DFT-r2SCAN run on Ti4Nb2C3Sb3 [C2/c] finished: volume of the conventional unit cell = 733.4 Å³, number of atoms in the cell = 48
DFT-r2SCAN run on Ga2Al5Sb7 [R3m] finished: volume of the conventional unit cell (hexagonal axes, 42 atoms) = 1233 Å³, volume per atom = 29.36 Å³
GAM run on YAu2Al2 [I4/mmm] (remark: doubtful: it relaxed to a cell whose proportions differ from the given one's by over 8%) finished: volume of the conventional unit cell = 199.6 Å³, number of atoms in the cell = 10, volume per atom = 19.96 Å³
DFT-r2SCAN run on La2MgTcO6 [P21/c] finished: volume of the conventional unit cell (20 atoms) = 250.2 Å³
DFT-r2SCAN run on Zn5Al2 [P4/mbm] finished: volume of the conventional unit cell (14 atoms) = 222.0 Å³
r²SCAN+rVV10 run on KPdNpTe3 [P21/m] finished: volume of the conventional unit cell = 396.1 Å³, number of atoms in the cell = 12
DFT-HSE06 run on C15 ZrCr2 finished: volume of the conventional unit cell = 433.7 Å³, number of formula units Z = 8, volume per atom = 18.07 Å³
DFT-HSE06 run on Y4PAsBiSb [P2/m] finished: volume of the conventional unit cell (8 atoms) = 214.7 Å³
DFT-r2SCAN run on Zr6SiGe5 [C2] finished: volume of the conventional unit cell = 445.2 Å³, number of atoms in the cell = 24, volume per atom = 18.55 Å³
rev-vdW-DF2 run on Mo2VSe5Te [Cm] finished: volume of the conventional unit cell (18 atoms) = 378.7 Å³
MACE-MPA-0 (machine-learned potential) run on AgCoO2 [R-3m] finished: volume of the conventional unit cell (hexagonal axes, 12 atoms) = 132.4 Å³
DFT-PBEsol run on Sr2ZnO3 [Immm] finished: volume of the conventional unit cell = 175.8 Å³, number of atoms in the cell = 12
DFT-r2SCAN run on HfNbO4 [C2/m] finished: volume of the conventional unit cell (Z = 4) = 292.1 Å³
r²SCAN+rVV10 run on Mn2B2C10O11Br2 [C2/c] finished: volume of the conventional unit cell (Z = 4) = 1691 Å³
revTPSS run on Rh4Si5 [P21/m] finished: volume of the conventional unit cell (Z = 2) = 251.1 Å³
PBE+SOC run on CaHgAsI [Pmm2] finished: volume of the conventional unit cell (Z = 1) = 160.0 Å³
r²SCAN+rVV10 run on YScSb2 [Pmmn] finished: volume of the conventional unit cell = 219.0 Å³, number of atoms in the cell = 8
PBE+U run on EuGd2Se4 [I-42d] finished: volume of the conventional unit cell (Z = 4) = 712.0 Å³
r²SCAN+U run on RbKNpBr6 [P-31c] finished: volume of the conventional unit cell (Z = 2) = 761.8 Å³, volume per atom = 42.32 Å³
DFT-r2SCAN run on CaLa2Co [R-3m] finished: volume of the conventional unit cell (hexagonal axes, 12 atoms) = 416.8 Å³
DFT-r2SCAN run on AgAlO2 [P31m] finished: volume of the conventional unit cell = 239.5 Å³, number of atoms in the cell = 16, volume per atom = 14.97 Å³
DFT-HSE06 run on SrNb2O6 [Pbam] finished: volume of the conventional unit cell (Z = 2) = 239.8 Å³, volume per atom = 13.32 Å³
PET-OMat-S+D3(BJ) (machine-learned potential) run on K2ThCu2S4 [C2/m] finished: volume of the conventional unit cell (Z = 2) = 398.6 Å³
Stillinger-Weber (force field) run on CdZn7S8 [P3m1] finished: volume of the conventional unit cell = 325.8 Å³, number of formula units Z = 1, volume per atom = 20.36 Å³
DFT-PBEsol run on BaTl2Te4 [Cccm] finished: volume of the conventional unit cell (28 atoms) = 1042 Å³
PET-OMAD-S (machine-learned potential) run on VGaS2 [R-3m] finished: volume of the conventional unit cell (hexagonal axes, 12 atoms) = 203.8 Å³
PET-OMAD-S (machine-learned potential) run on Sr4GeSeI2 [P2/m] finished: volume of the conventional unit cell = 281.1 Å³, number of formula units Z = 1
WC run on Mg2YSi2 [P4/mmm] finished: volume of the conventional unit cell (Z = 1) = 98.80 Å³, volume per atom = 19.76 Å³
DFT-PBE run on In4GaBAl2Sb8 [Cm] finished: volume of the conventional unit cell = 1010 Å³, number of formula units Z = 2, volume per atom = 31.58 Å³
DFT-PBEsol run on Pb3ZnSnTe5 [R3m] finished: volume of the conventional unit cell (hexagonal axes) = 917.6 Å³, number of atoms in the cell = 30
DFT-r2SCAN run on MnPtZn2 [Pmmn] finished: volume of the conventional unit cell = 113.5 Å³, number of atoms in the cell = 8, volume per atom = 14.19 Å³
DFT-PBEsol run on BaPd2Al [Pmmn] finished: volume of the conventional unit cell = 186.3 Å³, number of formula units Z = 2, volume per atom = 23.29 Å³